Simulation summary

[DFT-HSE06] Pt2CuAl3 in P-3m1: unit cell volume = 83.97 Å³, number of formula units Z = 1
[DFT-PBEsol] nadorite (PbSbO2Cl): unit cell volume = 368.3 Å³, number of atoms in the cell = 20, volume per atom = 18.42 Å³
[r²SCAN+rVV10] Ba2PbO3 in P321: unit cell volume (Z = 2) = 244.2 Å³
[DFT-PBEsol] Zr2CN in R-3m: unit cell volume (hexagonal axes, Z = 3) = 147.3 Å³, volume per atom = 12.27 Å³
[DFT-PBEsol] Sc2TiAlO in P4/mmm: conventional cell volume = 76.84 Å³, number of formula units Z = 1
[rVV10] Sn2S2SeTe in P3m1: unit cell volume = 160.0 Å³, number of formula units Z = 1, volume per atom = 26.66 Å³
[r²SCAN+rVV10] CsSn2Br5 in Ima2: unit cell volume = 1086 Å³, number of formula units Z = 4
[DFT-PBE] Rb2TlSn4 in I4mm: unit cell volume = 1254 Å³, number of formula units Z = 4